Simulation summary

Formula	Symmetry	Functional	Result
Sb2O5	C2/c	DFT-r2SCAN	conventional cell volume 322.8 Å³; number of atoms in the cell 28
tetragonal Li2GaBS4	No. 82	optB86b-vdW	conventional cell volume 277.7 Å³; number of atoms in the cell 16
double perovskite La2NiTiO6	-	DFT-PBE	conventional cell volume 247.2 Å³; number of atoms in the cell 20
L10 NiPt	P4/mmm	EAM (force field)	conventional cell volume 25.22 Å³; number of formula units Z 1
Ti2PtAl3	R-3m	SevenNet-0 (machine-learned potential)	conventional cell volume (hexagonal axes, 18 atoms) 284.2 Å³
SnSi3O8	Pmmm	DFT-PBEsol	conventional cell volume (12 atoms) 107.8 Å³
tetragonal NaLi3S2	No. 115	DFT-PBEsol	conventional cell volume 103.2 Å³; number of formula units Z 1
triclinic MgNb6O16	No. 1	DFT-r2SCAN	conventional cell volume 275.1 Å³; number of formula units Z 1
trigonal ScGa4AlN6	No. 156	DFT-PBEsol	conventional cell volume (Z = 1) 140.1 Å³
CrSbO4	I41md	DFT-r2SCAN	conventional cell volume 259.9 Å³; number of formula units Z 4
stibnite Sb2S3	Pnma	PBE+D3	conventional cell volume 469.6 Å³; number of formula units Z 4
monoclinic CdSn5TeS5	No. 8	SevenNet-l3i5 (machine-learned potential)	conventional cell volume 630.3 Å³; number of formula units Z 2
PbSnSe2	R-3m	DFT-PBE	conventional cell volume (hexagonal axes, Z = 3) 347.5 Å³
SnSi3CGe3	Cm	PET-OMAD-S (machine-learned potential)	conventional cell volume 308.1 Å³; number of formula units Z 2; volume per atom 19.25 Å³
monoclinic Cs2KRbPt2C4	No. 8	DFT-HSE06	conventional cell volume 554.1 Å³; number of formula units Z 2
breithauptite (NiSb)	No. 194	PET-OMat-S (machine-learned potential)	conventional cell volume (4 atoms) 69.93 Å³; volume per atom 17.48 Å³